DFT results

When BaAgSb (P-6m2, hexagonal) is calculated with r2SCAN+rVV10 shifted to the HSE06 gap, the theoretical blueshift of the absorption onset from the bandgap is 1.06 eV, the direct-transition absorption onset at α = 10 × 10⁴ cm⁻¹ is 1.93 eV, the α_direct at λ = 589 nm is 17 per μm and the maximum theoretical PV efficiency for a 0.5-micrometer-thick absorber (direct absorption only) is 3.2 %. When SrIn4Se7 (Pmn21) is calculated with r2SCAN+rVV10 shifted to the HSE06 gap, the theoretical blueshift of the absorption onset from the bandgap is 0.16 eV, the direct-transition absorption onset at α = 10 × 10⁴ cm⁻¹ is 2.92 eV, the α_direct at λ = 589 nm is 0.00 per μm and the maximum theoretical PV efficiency for a 0.5-micrometer-thick absorber (direct absorption only) is 16.5 %. We ran r2SCAN+U+rVV10 shifted to the HSE06 gap on Na2MnCl6 (R-3, rhombohedral) and found that its theoretical blueshift of the absorption onset from the bandgap is 0.32 eV, its direct-transition absorption onset at α = 10 × 10⁴ cm⁻¹ is 2.42 eV, its α_direct at λ = 589 nm is 0.00 per μm and its maximum theoretical PV efficiency for a 0.5-micrometer-thick absorber (direct absorption only) is 13.9 %. When Cs2BaCo2O6 (C2/m, monoclinic) is calculated with r2SCAN+U shifted to the HSE06 gap, the theoretical blueshift of the absorption onset from the bandgap is 0.09 eV, the α_direct at λ = 589 nm is 0.00 per μm and the maximum theoretical PV efficiency for a 0.5-micrometer-thick absorber (direct absorption only) is 7.6 %. When K2UTiSe4 (P2/m, monoclinic) is calculated with r2SCAN+rVV10 shifted to the HSE06 gap, the theoretical blueshift of the absorption onset from the bandgap is 0.04 eV, the direct-transition absorption onset at α = 10 × 10⁴ cm⁻¹ is 1.52 eV, the α_direct at λ = 589 nm is 24 per μm and the maximum theoretical PV efficiency for a 0.5-micrometer-thick absorber (direct absorption only) is 31.3 %. We ran r2SCAN+rVV10 shifted to the HSE06 gap on C36H34N2 (P-1) and found that its theoretical blueshift of the absorption onset from the bandgap is 0.04 eV, its direct-transition absorption onset at α = 10 × 10⁴ cm⁻¹ is 2.91 eV, its α_direct at λ = 589 nm is 0.00 per μm and its maximum theoretical PV efficiency for a 0.5-micrometer-thick absorber (direct absorption only) is 5.5 %. We ran r2SCAN+rVV10 shifted to the HSE06 gap on Cs2Sc2NpTe6 (C2/m, monoclinic) and found that its theoretical blueshift of the absorption onset from the bandgap is 0.19 eV, its direct-transition absorption onset at α = 10 × 10⁴ cm⁻¹ is 1.86 eV, its α_direct at λ = 589 nm is 10 per μm and its maximum theoretical PV efficiency for a 0.5-micrometer-thick absorber (direct absorption only) is 26.0 %. When Li4RaAs2 (R-3m) is calculated with r2SCAN shifted to the HSE06 gap, the theoretical blueshift of the absorption onset from the bandgap is 0.54 eV, the direct-transition absorption onset at α = 10 × 10⁴ cm⁻¹ is 2.00 eV, the α_direct at λ = 589 nm is 12 per μm and the maximum theoretical PV efficiency for a 0.5-micrometer-thick absorber (direct absorption only) is 18.8 %.